formula  symmetry  method  E_form [eV per atom]
rhombohedral Br1 In1 Se1  R3m  HSE06+D3  -0.77